According to r2SCAN meta-GGA, rhombohedral CuInTe<sub>2</sub> (space group R3m) has a lattice constant a of 4.392 Å, a lattice constant c of 21.75 Å, a density of 5.944 g/cm³, a mean distance to the nearest neighbour of 2.645 Å and a mean distance from Cu to its 4 nearest neighbours of 2.606 Å. Measurements on CuInTe2 (chalcopyrite, I-42d) find a density of 6.1 g/cm³.

According to r2SCAN meta-GGA, WPtCu (space group P4/nmm) has a lattice constant a of 2.757 Å, a lattice constant c of 11.23 Å, a density of 17.21 g/cm³, a mean distance to the nearest neighbour of 2.631 Å and a mean distance from Cu to its 12 nearest neighbours of 2.639 Å.

According to r2SCAN meta-GGA, orthorhombic InGa<sub>4</sub>As<sub>2</sub>Sb<sub>3</sub> (space group F222) has a lattice constant a of 6.024 Å, a lattice constant b of 6.024 Å and a lattice constant c of 30.31 Å.

At the r2SCAN meta-GGA level, monoclinic Ca<sub>2</sub>AuGa<sub>3</sub> (space group Cm) (-2.4% uniaxial strain along [001]) shows a lattice constant a of 10.52 Å, a lattice constant b of 4.469 Å, a lattice constant c of 7.087 Å, a density of 6.466 g/cm³, a mean distance to the nearest neighbour of 2.772 Å and a shortest distance from Ga to its first shell of neighbours of 2.614 Å.